Simulation summary

W3MnK2O12 (R-3m)
functional: r²SCAN+SOC
orbital moment of Mn for c-axis magnetisation: -0.016 μB